{"compound": "tetragonal lanthanum palladium tin arsenide LaPd₂SnAs", "space_group": "P4/nmm", "method": "DFT-r2SCAN", "As 4p orbital occupancy per atom": 3.5, "As 4p-band center vs. EF (occupied states) [eV]": -3.64}